Computed values

At the r²SCAN level, RbPrSe2 [R-3m] (remark: doubtful) shows a DOS near EF (about ±0.2 eV) of 0.820 states/eV per atom.
At the r2SCAN+DMFT at 600 K with a fixed double counting level, tetragonal CoNdGe [P4/nmm, no. 129] (remark: with mostly assumed scattering) shows a DMFT power factor in the paramagnetic state at 600 K of 0.0 μW/(cm K²).
According to r2SCAN+U, MnFe3Cr2(PO4)6 [P1] has a band gap pressure coefficient of 7.4 meV/GPa, a theoretical volumetric deformation potential of the energy gap of -1.14 eV, a theoretical volume deformation potential of the minimum direct band gap of -1.13 eV, a d ln M/d ln V of 0.16 and a B of 154 GPa.
At the HSE06 level, rhombohedral Bi₂PbAl₉Sb₇Te [R3m, no. 160] shows a theoretical minimum direct band gap of 1.14 eV.